According to r2SCAN+rVV10, PuBrCl (space group P3m1) has a magnetic moment of 2.00 μ_B/atom.

According to r2SCAN+rVV10, Cu3(SeO3)2I2 (space group C2/m) has a magnetic moment of 0.00 μ_B/atom.

According to r2SCAN+U, Cs2RbPuCl6 (space group P21/c) has an occupied Pu 5f band center relative to the valence band maximum of -0.54 eV, a per-atom electron population of the occupied Cl(3p) states of 5.6 and an occupied Cl 3p band center relative to the valence band maximum of -2.61 eV.

According to r²SCAN, SrCdAsH (space group P63mc) has a root-mean-square displacement of hydrogen along the c axis at 298 K of 0.143 Å and a square root of the mean-square displacement (MSD) of H along an axis normal to c at 298 K of 0.179 Å.

According to r²SCAN, Ba2Sr3Ga5Sn (space group P-6m2) has a plasma energy of 2.32 eV, a Fermi velocity vF (rms) of 5.59 ×10⁵ m/s, a resistivity–mean free path product (ρλ) of 53.3 ×10⁻¹⁶ Ω m², a ħω_p,min of 1.53 eV, a ħω_p (max) of 2.63 eV and a resistivity × MFP along the best axis of 43.4 ×10⁻¹⁶ Ω m².

According to phonons at Γ and the response to a field (r2SCAN+rVV10), ordered Ga0.5Al0.5Sb (space group R3m) has an AMSET input static dielectric constant ε0 of 13.7 and an effective polar optical phonon energy of 32 meV.

According to r2SCAN+U, the (21-34) La3MoO6 surface (space group R-3) (LaO-terminated, with LaO and O beneath) has a sphere-integrated magnetisation of the outermost molybdenum atoms of 1.61 μ_B.

According to r2SCAN+U and HSE06, Co2O(PO4) (space group C2/c) has a highest infrared-active longitudinal optical mode frequency of 1138 cm-1.